BaPt2Al3 (C2/m) was studied in r2SCAN, where its Pt–Al nearest-neighbor distance equals 2.48 angstrom and its Ba–Pt nearest-neighbor distance equals 3.36 angstrom.

PrMnB$_{4}$ (Pbam, orthorhombic) was studied in r2SCAN, where its closest B–B contact distance equals 1.72 angstrom, its Mn–B nearest-neighbor distance equals 2.31 angstrom and its Pr–B nearest-neighbor distance equals 2.71 angstrom.

Within r2SCAN+rVV10, KIn$_{2}$I$_{3}$ (I4/mmm, tetragonal) is found to have an In–I nearest-neighbor distance of 3.46 angstrom and a K–I nearest-neighbor distance of 3.46 angstrom.

Within r2SCAN, Zr$_{5}$Fe$_{4}$Co (P4/mmm, tetragonal) is found to have a Zr–Fe nearest-neighbor distance of 2.74 angstrom and a Zr–Co nearest-neighbor distance of 2.78 angstrom.

RuIr$_{2}$ (I4/mmm, tetragonal) was studied in r2SCAN, where its Ru–Ir nearest-neighbor distance equals 2.68 angstrom.

BaAu3Al2 (Cmcm) was studied in r2SCAN, where its Au–Al nearest-neighbor distance equals 2.55 angstrom and its Ba–Au nearest-neighbor distance equals 3.42 angstrom.

half-Heusler MnAuSn was studied in r2SCAN, where its Au–Sn nearest-neighbor distance equals 2.75 angstrom and its Mn–Au nearest-neighbor distance equals 2.75 angstrom.

Within r2SCAN, Sc$_{3}$Ru$_{3}$Sn$_{2}$Si (P-62m, hexagonal) is found to have a Ru–Si nearest-neighbor distance of 2.43 angstrom, a Sc–Si nearest-neighbor distance of 2.72 angstrom and a Ru–Sn nearest-neighbor distance of 2.85 angstrom.

SrLaBi (I4/mmm, tetragonal) was studied in r2SCAN+rVV10, where its closest La–La contact distance equals 3.43 angstrom and its Sr–Bi nearest-neighbor distance equals 3.45 angstrom.

Within r2SCAN+rVV10, Ba2Sr4Sb3F2 (I4/mmm) is found to have a Sr–F nearest-neighbor distance of 2.57 angstrom, a Ba–F nearest-neighbor distance of 2.89 angstrom and a Sr–Sb nearest-neighbor distance of 3.33 angstrom.

RbNaFeCl$_{4}$ (P2$_{1}$, monoclinic) was studied in r2SCAN+U+rVV10, where its Fe–Cl nearest-neighbor distance equals 2.30 angstrom, its Na–Cl nearest-neighbor distance equals 2.80 angstrom and its Rb–Cl nearest-neighbor distance equals 3.22 angstrom.

Within r2SCAN+rVV10, C$_{11}$H$_{12}$N$_{4}$O$_{3}$S (P-1, triclinic) is found to have a H–O nearest-neighbor distance of 0.98 angstrom, a H–N nearest-neighbor distance of 1.02 angstrom, a C–H nearest-neighbor distance of 1.08 angstrom, a C–O nearest-neighbor distance of 1.24 angstrom, a C–N nearest-neighbor distance of 1.31 angstrom and a closest C–C contact distance of 1.39 angstrom.

Within r2SCAN, YNi$_{4}$Ag (F-43m, cubic) is found to have a closest Ni–Ni contact distance of 2.43 angstrom, a Ni–Ag nearest-neighbor distance of 2.87 angstrom and an Y–Ni nearest-neighbor distance of 2.87 angstrom.

Within r2SCAN, LiCuPaS$_{3}$ (P2$_{1}$/m, monoclinic) is found to have a Cu–S nearest-neighbor distance of 2.28 angstrom, a Li–S nearest-neighbor distance of 2.51 angstrom and a Pa–S nearest-neighbor distance of 2.71 angstrom.

Ca$_{2}$RhCu (Amm2, orthorhombic) was studied in r2SCAN, where its Rh–Cu nearest-neighbor distance equals 2.44 angstrom, its Ca–Cu nearest-neighbor distance equals 2.96 angstrom and its Ca–Rh nearest-neighbor distance equals 2.96 angstrom.

magnesium nitrate (Pa-3, cubic) was studied in r2SCAN, where its N–O nearest-neighbor distance equals 1.25 angstrom and its Mg–O nearest-neighbor distance equals 2.09 angstrom.